crystal  space group  theory  wavelength (dip in reflectance) [nm]  reflectance (dip in reflectance) [%]
intermetallic Hf$_2$Cd  I4/mmm  r²SCAN  500  50